Simulation summary

crystal  symmetry  method  result
MgCd3S3Se  #8  PET-OMAD-S (machine-learned potential)  unit cell volume 399.8 Å³; number of formula units Z 2; volume per atom 24.99 Å³
Ti6InSn intermetallic  #25  PBEsol  unit cell volume (8 atoms) 139.3 Å³
HfTiSi (hafnium titanium silicide)  #69  HSE06  unit cell volume 408.3 Å³; number of formula units Z 8; volume per atom 17.01 Å³
MgCd2Te3  P3m1  GAM  unit cell volume 225.2 Å³; number of atoms in the cell 6; volume per atom 37.54 Å³
full-Heusler Pd2MnSn  -  r2SCAN  unit cell volume 260.8 Å³; number of atoms in the cell 16; volume per atom 16.30 Å³
ordered Ba0.5Ca0.5Tl3  #123  r2SCAN  unit cell volume 243.6 Å³; number of atoms in the cell 8
ZnCdTe2 (zinc cadmium telluride)  #26  bond-order (force field)  unit cell volume 244.6 Å³; number of formula units Z 2; volume per atom 30.57 Å³
CePdIn4 intermetallic  #63  PET-OMat-S (machine-learned potential)  unit cell volume 590.6 Å³; number of formula units Z 4; volume per atom 24.61 Å³
KLiSe (potassium lithium selenide)  #129  vdW-DF2  unit cell volume 154.0 Å³; number of atoms in the cell 6
Hf2MoRe  Fm-3m  r2SCAN  unit cell volume (16 atoms) 283.4 Å³
PdTiTa2(PO4)6  #146  r2SCANh  unit cell volume (hexagonal axes, Z = 3) 1362 Å³
In6N3P2As  #156  PBEsol  unit cell volume (Z = 1) 245.4 Å³
Ag4CuAuBi2Te8  #119  r2SCAN  unit cell volume 928.6 Å³; number of formula units Z 2
VMoPd3 intermetallic  #12  r2SCAN  unit cell volume 295.6 Å³; number of atoms in the cell 20; volume per atom 14.78 Å³
CdNpTiO6 (cadmium neptunium titanium oxide)  #163  r2SCAN  unit cell volume 234.4 Å³; number of atoms in the cell 18; volume per atom 13.02 Å³
TaW3B4 (tantalum tungsten boride)  #25  r2SCAN  unit cell volume (Z = 1) 84.32 Å³; volume per atom 10.54 Å³